Calculated properties

- Br4Nb (space group #12), evaluated at temperature T = 300 K: r2SCAN+rVV10 lattice thermal conductivity 1.9 W/(m K), isotopically pure lattice thermal conductivity 1.9 W/(m K), lattice thermal conductivity in 100 nm grains 1.5 W/(m K), lattice thermal diffusivity 1.4 mm²/s, isochoric heat capacity 1.38 MJ/(m³ K), heat capacity weighted anharmonic linewidth percent of frequency 2.1
- AgInSe2 (space group #156): r2SCAN+rVV10 resistivity times mean free path along worst axis 240 ×10⁻¹⁶ Ω m²
- As2O8SrZn2 (space group #14), manganese dopant on a zinc site (Mn_{Zn}), on the 4e position, fractional coordinates 0.43, 0.07, 0.72: r2SCAN with HSE06 band edges (remark: further charges may be stable) zero phonon line (electron capture at charge +2) 4.01 eV, relaxation energy (electron capture at charge +2) 1.27 eV, mean phonon energy (electron capture at charge +2) 81 meV, lower bound on the Huang Rhys factor (electron capture at charge +2) 15.7, classical barrier to nonradiative capture (electron capture at charge +2) 1.47 eV, emission peak if radiative (electron capture at charge +2) 2.74 eV
- Cl5HgKMn (space group #15): r2SCAN+U+rVV10 distance to the next valence band of its spin 0.06 eV
- FeCrO2Br2 (space group Pmm2): r2SCAN+U+rVV10 other spins edge below the valence band top 0.26 eV, other spins edge above the conduction band bottom 0.05 eV
- AuCuI4RbTl (space group #5), -0.5% uniaxial strain parallel to [100]: HSE06 hybrid DFT longest distance from Cu to its first shell of neighbours 2.840 Å, mean transverse strain 0.181 %
- HoPt (space group Pnma): r2SCAN meta-GGA resistivity rise at 300 K 0.34 % per K, resistivity at 77 K 4.2 μΩ cm, resistivity of 8nm wire along best of three axes at 300 K 31 μΩ cm, current weighted mean free path at 300 K 8.4 nm, Drude lifetime at 300 K 15 fs, electronic thermal conductivity by Wiedemann Franz at 300 K 36 W/(m K)
- Am4NpO10 (space group #139): r2SCAN meta-GGA wavelength (dip in reflectance) 610 nm, reflectance (dip in reflectance) 6 %
- hexagonal La2O3 (space group #164), chlorine hopping between interstitial positions, charge state -1: HSE06 hybrid DFT (remark: In r2SCAN a form with the displaced host atom further from the guest, or the host further rearranged, lies up to 0.4 eV below the lowest compact form) migration barrier (within the (0 0 1) plane) 0.85 eV
- BrClF8Rb2 (space group #71): r2SCAN+SOC valence spin splitting 0.00 meV, valence spin splitting coefficient α 0.00 eV Å, conduction spin splitting 0.00 meV, conduction spin splitting coefficient α 0.00 eV Å
- YHfTiIr2 (space group I-4m2): r2SCAN meta-GGA electrons per atom (filled shells, Y 4d) 1.8, band centre from the Fermi level (filled shells, Y 4d) -2.39 eV, electrons per atom (filled shells, Hf 5d) 3.1, band centre from the Fermi level (filled shells, Hf 5d) -2.61 eV, electrons per atom (filled shells, Ti 3d) 2.8, band centre from the Fermi level (filled shells, Ti 3d) -2.03 eV
- Ca5MnO6 (space group #12): r2SCAN+U (remark: without LO-TO splitting) top optical phonon 530 cm⁻¹
- Cu2NpO4Sb2Se2 (space group #12): r2SCAN meta-GGA effective density of valence states at 300 K 1.4e+20 per cm³, distance to the next valence band of its spin 0.47 eV, distance to the valence top of the other spin 0.01 eV
- Ca3S2Te (space group #164), positive charge carriers (holes): HSE06+SOC highest power factor over relaxation time (300 K) 4.4 ×10¹⁰ W/(m K² s), highest power factor over relaxation time (600 K) 8.6 ×10¹⁰ W/(m K² s), highest power factor over relaxation time (900 K) 12 ×10¹⁰ W/(m K² s)
- Ir4Sc7Y3 (space group #12): r2SCAN meta-GGA mean Bader basin volume (Y) 18.1 Å³, mean Bader basin volume (Sc) 14.5 Å³, mean Bader basin volume (Ir) 38.8 Å³
- AgPd5 (space group #65): r2SCAN meta-GGA plasma frequency 5.29 eV, rms Fermi velocity 3.67 ×10⁵ m/s, resistivity times mean free path 8.37 ×10⁻¹⁶ Ω m², lowest plasma frequency 5.06 eV, highest plasma frequency 5.49 eV, resistivity times mean free path along best axis 7.57 ×10⁻¹⁶ Ω m²
- ScCm7Mo6O30 (space group #1): r2SCAN+U energy of formation -2.79 eV per atom
- As2O6Sr (space group #193): HSE06 hybrid DFT electronic permittivity 3.15, refractive index 1.78, birefringence 0.143, reflectance below the gap 0.078, electronic polarisability 11.2 Å³ per formula unit
- AlPtTa (space group #216): r2SCAN meta-GGA isochoric specific heat at 298 K 0.170 J/(g K)
- OSY (space group #64): r2SCAN meta-GGA electrons per atom (filled shells, Y 4d) 1.3, band centre from the valence band top (filled shells, Y 4d) -4.43 eV, electrons per atom (filled shells, O 2p) 4.9, band centre from the valence band top (filled shells, O 2p) -4.08 eV, electrons per atom (filled shells, S 3p) 4.3, band centre from the valence band top (filled shells, S 3p) -3.89 eV
- MgCd2Se2Te (space group P3m1), (11-20) surface, 8.7 Å film: HSE06 hybrid DFT mean distance to the nearest neighbour 2.603 Å, distance between the film's outermost nuclei 7.553 Å, shortest distance between two atoms 2.506 Å
- a-Zn-Sn-In-O (cation ratio Zn:Sn:In = 38:33:29): r2SCAN+rVV10 (remark: a learned potential made the glass) density 6.44 g/cm³
- Li10B14O25Cl2 (space group F23): r2SCAN meta-GGA mean phonon frequency (Li) 345 cm-1, mean phonon frequency (B) 875 cm-1, mean phonon frequency (O) 596 cm-1, mean phonon frequency (Cl) 159 cm-1
- KNO3 phase II: r2SCAN+rVV10 net moment 0.00 μB per atom
- I-4 Cu2ZnSnS4 (001) with an I4/mmm Ba4Sb2O (001) overlayer, lattice match 2: r2SCAN+rVV10 with HSE06 band edges valence offset (film less substrate) 0.981 eV, conduction offset (film less substrate) 0.607 eV
- Br6DyLiRb2(100) slab (space group #225), terminated by a half layer of Rb2Br2 over LiDyBr4: r2SCAN+rVV10 surface energy 0.27 J/m²
- Mg2Zn2S3Te (space group R3m), +1.5% biaxial strain in the (0001) plane: HSE06 hybrid DFT lattice constant a 4.094 Å, lattice constant c 39.85 Å, density 3.472 g/cm³, mean distance to the nearest neighbour 2.430 Å, shortest distance from Zn to its first shell of neighbours 2.345 Å, longest distance from Zn to its first shell of neighbours 2.460 Å
- CuAu-I-type MnPd: r2SCAN+DMFT at 600 K with a fixed double counting magnetic ions' share of the states at the poorer edge of the gap by DMFT, taken as 0 if there is no gap or a wide band sets it 0.00 %, mean lasting moment of the Mn atoms by DMFT 3.90 μB
- HfRhSi2 (space group Pnma): r2SCAN meta-GGA reflectance (450 nm) 53 %, reflectance (550 nm) 52 %, reflectance (633 nm) 48 %, reflectance (650 nm) 48 %
- CuNi2Br6 (space group P-1): r2SCAN+U+rVV10 energy above hull 16 meV/atom, density 5.08 g/cm³
- AgHf2W (space group #123): DFT (PBEsol) bulk modulus 146 GPa
- β-Li3O4Ta: r2SCAN meta-GGA electron mass (at 26° from a) 1.8 m_e, electron mass (at 26° from the normal to the ab plane) 2.4 m_e, electron mass (along b) 3.8 m_e